First-principles data

| Compound | Space group | System | Functional | Result |
|---|---|---|---|---|
| MnP-type FeP | Pnma | (001) surface plane, outermost layer P, subsurface Fe | r2SCAN | shift of the outer P atoms toward the vacuum, relative to the slab midplane 0.05 Å |
| triclinic B9Cs4S9 | P-1 | (1-10) surface plane, outermost layer S, subsurface Cs | r2SCAN | shift of the outer S atoms toward the vacuum, relative to the slab midplane -0.08 Å |
| orthorhombic CoFeO5P | Pnma | (100) surface plane, outermost layer O, subsurface Fe | r²SCAN+U | shift of the outer O atoms toward the vacuum, relative to the slab midplane 0.23 Å |
| SrCd2As2 | P-3m1 | (10-12) surface, ending in half a plane of Sr over Cd | r²SCAN+rVV10 | shift of the outer Sr atoms toward the vacuum, relative to the slab midplane -0.14 Å |
| orthorhombic ErGa | Cmcm | (110) surface plane, outermost layer Er, subsurface Ga | r2SCAN | shift of the outer Er atoms toward the vacuum, relative to the slab midplane -0.31 Å |
| monoclinic FeO8S2 | C2/m | (11-2) surface plane, outermost layer O, subsurface O (out of SO), S (out of SO), O, O, O, O (out of SO), Fe, S (out of SO) and O | r²SCAN+rVV10 | shift of the outer O atoms toward the vacuum, relative to the slab midplane -0.42 Å |
| triclinic NaAu(CN3S2)2·3H2O | P-1 | (010) surface plane, outermost layer N, subsurface N and NH | r²SCAN+rVV10 | shift of the outer N atoms toward the vacuum, relative to the slab midplane 0.08 Å |
| TiVO4 | Cm | (010) surface, ending in TiVO4 over TiVO4 | r²SCAN+U | shift of the outer V atoms toward the vacuum, relative to the slab midplane -0.19 Å; shift of the outer Ti atoms toward the vacuum, relative to the slab midplane -0.15 Å |
| La5Si3 | I4/mcm | (101) surface, ending in half a plane of La over La and Si | r2SCAN | shift of the outer La atoms toward the vacuum, relative to the slab midplane -0.40 Å |
| TaPtAl | F-43m | (110) surface, ending in TaPtAl over TaPtAl | r2SCAN | shift of the outer Ta atoms toward the vacuum, relative to the slab midplane -0.02 Å; shift of the outer Pt atoms toward the vacuum, relative to the slab midplane -0.14 Å; shift of the outer Al atoms toward the vacuum, relative to the slab midplane -0.08 Å |
| cubic Al16Pt7Ti6 | Fm-3m | (100) surface plane, outermost layer a half-occupied layer of Pt, subsurface Ti | r2SCAN | shift of the outer Pt atoms toward the vacuum, relative to the slab midplane -0.44 Å |
| orthorhombic GeHgSe4Sr | Ama2 | (110) surface plane, outermost layer 2 Se, subsurface 2 Se and Hg | r²SCAN+rVV10 | shift of the outer Se atoms toward the vacuum, relative to the slab midplane 0.10 Å |
| monoclinic B4GeO9Rb2 | P2_1 | (100) surface plane, outermost layer O (out of BO), subsurface B, O, O, BO, O, 2 O, BO, B (out of BO) and Rb3Ge2O2 | r2SCAN | shift of the outer O atoms toward the vacuum, relative to the slab midplane -1.19 Å |
| tetragonal Se4Ti5 | I4/m | (100) surface plane, outermost layer Se, subsurface Ti | r2SCAN | shift of the outer Se atoms toward the vacuum, relative to the slab midplane 0.09 Å |
| tetragonal CoFeLa2Si2 | P-4m2 | (001) surface plane, outermost layer La, subsurface Si | r2SCAN | shift of the outer La atoms toward the vacuum, relative to the slab midplane -0.01 Å |
| FeNi5 | Cmmm | (131) surface, ending in FeNi5 over FeNi5 | r2SCAN | shift of the outer Ni atoms toward the vacuum, relative to the slab midplane -0.04 Å; shift of the outer Fe atoms toward the vacuum, relative to the slab midplane -0.01 Å |
| orthorhombic AgCa2Pd2 | Immm | (101) surface plane, outermost layer a half-occupied layer of Ag, subsurface Ca | r2SCAN | shift of the outer Ag atoms toward the vacuum, relative to the slab midplane -0.22 Å |
| monoclinic BaF6Ge2 | C2/c | (001) surface plane, outermost layer F, subsurface F and F | r2SCAN | shift of the outer F atoms toward the vacuum, relative to the slab midplane 0.01 Å |
| tetragonal CdMgO4Zn2 | I-42m | (102) surface plane, outermost layer O, subsurface MgCdZn2O2 | r2SCAN | shift of the outer O atoms toward the vacuum, relative to the slab midplane -0.04 Å |
| orthorhombic Br2LiRb | Cmcm | (001) surface plane, outermost layer a half-occupied layer of Br, subsurface RbLiBr | r²SCAN+rVV10 | shift of the outer Br atoms toward the vacuum, relative to the slab midplane 0.00 Å |
| tetragonal CuMg4O5 | I4/mmm | (110) surface plane, outermost layer CuMg4O5, subsurface CuMg4O5 | r2SCAN | shift of the outer Mg atoms toward the vacuum, relative to the slab midplane -0.03 Å; shift of the outer O atoms toward the vacuum, relative to the slab midplane 0.02 Å; shift of the outer Cu atoms toward the vacuum, relative to the slab midplane 0.13 Å |
| hexagonal CaGa2Pt3 | P6/mmm | (10-10) surface plane, outermost layer a half-occupied layer of CaPt, subsurface Ga | r2SCAN | shift of the outer Ca atoms toward the vacuum, relative to the slab midplane -0.42 Å; shift of the outer Pt atoms toward the vacuum, relative to the slab midplane -0.11 Å |
| orthorhombic AsNbNi | Pnma | (210) surface plane, outermost layer As, subsurface Nb | r2SCAN | shift of the outer As atoms toward the vacuum, relative to the slab midplane 0.09 Å |
| α-CTa2 | P-3m1 | (0001) surface plane, outermost layer Ta, subsurface C | r2SCAN | shift of the outer Ta atoms toward the vacuum, relative to the slab midplane -0.02 Å |
| cubic perovskite SrFeO3 | Pm-3m | (210) surface, ending in half a plane of SrO over FeO2 | r2SCAN | shift of the outer Sr atoms toward the vacuum, relative to the slab midplane -0.26 Å; shift of the outer O atoms toward the vacuum, relative to the slab midplane -0.12 Å |
| orthorhombic SeSn4Te3 | Cmmm | (010) surface plane, outermost layer a half-occupied layer of Sn2Te2, subsurface Sn2TeSe | r²SCAN+rVV10 | shift of the outer Te atoms toward the vacuum, relative to the slab midplane -0.06 Å; shift of the outer Sn atoms toward the vacuum, relative to the slab midplane -0.20 Å |
| monoclinic CrNbSe5 | P2_1/m | (100) surface plane, outermost layer Se, subsurface Se and Se | r²SCAN+rVV10 | shift of the outer Se atoms toward the vacuum, relative to the slab midplane -0.06 Å |
| monoclinic CuNbO3 | P2_1/c | (100) surface plane, outermost layer O, subsurface CuNbO | r2SCAN | shift of the outer O atoms toward the vacuum, relative to the slab midplane 0.07 Å |
| orthorhombic Cs2Mn3Te4 | Ibam | (011) surface plane, outermost layer Mn, subsurface Te | r²SCAN+rVV10 | shift of the outer Mn atoms toward the vacuum, relative to the slab midplane -2.13 Å |
| cubic AsRh2 | Fm-3m | (110) surface plane, outermost layer AsRh2, subsurface AsRh2 | r2SCAN | shift of the outer As atoms toward the vacuum, relative to the slab midplane 0.00 Å; shift of the outer Rh atoms toward the vacuum, relative to the slab midplane -0.08 Å |
| cubic perovskite NbO3Sr | - | (100) surface plane, outermost layer a half-occupied layer of SrO, subsurface NbO2 | r2SCAN | shift of the outer Sr atoms toward the vacuum, relative to the slab midplane -0.29 Å; shift of the outer O atoms toward the vacuum, relative to the slab midplane -0.10 Å |
| cubic LaPd3S4 | Pm-3n | (100) surface plane, outermost layer a half-occupied layer of LaPd2, subsurface PdS4 | r2SCAN | shift of the outer La atoms toward the vacuum, relative to the slab midplane -0.34 Å; shift of the outer Pd atoms toward the vacuum, relative to the slab midplane -1.23 Å |